Computed values

Ge5Te6 [R-3m] | r2SCAN+rVV10 | free-carrier plasma energy without interband screening: 3.33 eV | lowest bare plasma energy over all polarisations: 2.66 eV | absorptance averaged over the solar spectrum in the opaque limit: 39 % | visible transmittance T_vis at a film thickness of 10 nm: 8 % | interband ε2 averaged over 800–2500 nm: 17
orthorhombic Ir1 Rh1 W2 [#47] | r2SCAN meta-GGA | free-carrier plasma energy without interband screening: 6.95 eV | lowest bare plasma energy over all polarisations: 6.65 eV | position of the lowest plasmon resonance: 14.28 eV | absorptance averaged over the solar spectrum in the opaque limit: 37 % | visible transmittance T_vis at a film thickness of 10 nm: 11 % | width of the hyperbolic region: 0.00 eV
orthorhombic Ga14 In1 Mg1 [#38] | r2SCAN meta-GGA | free-carrier plasma energy without interband screening: 7.55 eV | lowest bare plasma energy over all polarisations: 6.33 eV | position of the lowest plasmon resonance: 13.38 eV | negative of the ratio of the real to the imaginary part of the permittivity at 633 nm: 2.0 | absorptance averaged over the solar spectrum in the opaque limit: 11 % | visible transmittance T_vis at a film thickness of 10 nm: 9 %
ScAu2Al [P63/mmc] | r2SCAN meta-GGA | free-carrier plasma energy without interband screening: 4.05 eV | lowest bare plasma energy over all polarisations: 3.25 eV | position of the lowest plasmon resonance: 12.10 eV | absorptance averaged over the solar spectrum in the opaque limit: 46 % | visible transmittance T_vis at a film thickness of 10 nm: 32 % | width of the hyperbolic region: 0.00 eV
orthorhombic Ag2 Se4 Te1 [#55] | r2SCAN+rVV10 | free-carrier plasma energy without interband screening: 2.93 eV | lowest bare plasma energy over all polarisations: 1.42 eV | position of the lowest plasmon resonance: 16.29 eV | absorptance averaged over the solar spectrum in the opaque limit: 48 % | visible transmittance T_vis at a film thickness of 10 nm: 37 % | width of the hyperbolic region: 0.00 eV
orthorhombic Co1 Ta1 Zn1 [#63] | r2SCAN meta-GGA | free-carrier plasma energy without interband screening: 4.04 eV | lowest bare plasma energy over all polarisations: 3.84 eV | position of the lowest plasmon resonance: 16.85 eV | absorptance averaged over the solar spectrum in the opaque limit: 43 % | visible transmittance T_vis at a film thickness of 10 nm: 17 % | width of the hyperbolic region: 0.00 eV
rhombohedral Al2 Ba1 Ge2 Li2 [#166] | r2SCAN meta-GGA | free-carrier plasma energy without interband screening: 2.08 eV | lowest bare plasma energy over all polarisations: 1.71 eV | position of the lowest plasmon resonance: 12.35 eV | interband transition threshold: 0.54 eV | absorptance averaged over the solar spectrum in the opaque limit: 53 % | visible transmittance T_vis at a film thickness of 10 nm: 17 %
hexagonal Mo3 Te3 Tl1 [#176] | r2SCAN+rVV10 | free-carrier plasma energy without interband screening: 1.53 eV | lowest bare plasma energy over all polarisations: 0.22 eV | position of the lowest plasmon resonance: 0.59 eV | interband transition threshold: 0.84 eV | width of the transparency window above the plasmon: 0.25 eV | absorptance averaged over the solar spectrum in the opaque limit: 56 %
Ni4Ge3Si [P21/m] | r2SCAN meta-GGA | free-carrier plasma energy without interband screening: 5.12 eV | lowest bare plasma energy over all polarisations: 4.53 eV | position of the lowest plasmon resonance: 19.40 eV | absorptance averaged over the solar spectrum in the opaque limit: 44 % | visible transmittance T_vis at a film thickness of 10 nm: 21 % | width of the hyperbolic region: 0.00 eV
MgAgAu2Zn [P21/m] | r2SCAN meta-GGA | free-carrier plasma energy without interband screening: 6.67 eV | lowest bare plasma energy over all polarisations: 5.86 eV | negative of the ratio of the real to the imaginary part of the permittivity at 633 nm: 1.4 | absorptance averaged over the solar spectrum in the opaque limit: 20 % | visible transmittance T_vis at a film thickness of 10 nm: 29 % | width of the hyperbolic region: 0.00 eV
tetragonal Ga2 Ge2 La1 [#139] | r2SCAN meta-GGA | free-carrier plasma energy without interband screening: 6.37 eV | lowest bare plasma energy over all polarisations: 2.61 eV | position of the lowest plasmon resonance: 14.12 eV | negative of the ratio of the real to the imaginary part of the permittivity at 633 nm: 0.28 | absorptance averaged over the solar spectrum in the opaque limit: 32 % | visible transmittance T_vis at a film thickness of 10 nm: 15 %
monoclinic Mg2 Sr3 Zn4 [#12] | r2SCAN meta-GGA | free-carrier plasma energy without interband screening: 3.48 eV | lowest bare plasma energy over all polarisations: 2.52 eV | position of the lowest plasmon resonance: 10.42 eV | negative of the ratio of the real to the imaginary part of the permittivity at 633 nm: 0.92 | absorptance averaged over the solar spectrum in the opaque limit: 28 % | visible transmittance T_vis at a film thickness of 10 nm: 37 %
tetragonal Ba1 P2 Pd2 [#123] | r2SCAN meta-GGA | free-carrier plasma energy without interband screening: 4.47 eV | lowest bare plasma energy over all polarisations: 3.46 eV | position of the lowest plasmon resonance: 12.58 eV | absorptance averaged over the solar spectrum in the opaque limit: 54 % | visible transmittance T_vis at a film thickness of 10 nm: 52 % | width of the hyperbolic region: 0.00 eV
rhombohedral Au2 La3 Rh7 [#166] | r2SCAN meta-GGA | free-carrier plasma energy without interband screening: 2.83 eV | lowest bare plasma energy over all polarisations: 2.00 eV | position of the lowest plasmon resonance: 10.67 eV | negative of the ratio of the real to the imaginary part of the permittivity at 633 nm: 0.33 | absorptance averaged over the solar spectrum in the opaque limit: 37 % | visible transmittance T_vis at a film thickness of 10 nm: 21 %
rhombohedral P1 Te2 Ti2 [#166] | r2SCAN+rVV10 | free-carrier plasma energy without interband screening: 3.21 eV | lowest bare plasma energy over all polarisations: 1.62 eV | position of the lowest plasmon resonance: 18.59 eV | absorptance averaged over the solar spectrum in the opaque limit: 53 % | visible transmittance T_vis at a film thickness of 10 nm: 26 % | width of the hyperbolic region: 0.00 eV
BaIrIn [C2/m] | r2SCAN meta-GGA | free-carrier plasma energy without interband screening: 2.54 eV | lowest bare plasma energy over all polarisations: 1.77 eV | position of the lowest plasmon resonance: 10.75 eV | absorptance averaged over the solar spectrum in the opaque limit: 51 % | visible transmittance T_vis at a film thickness of 10 nm: 40 % | width of the hyperbolic region: 0.00 eV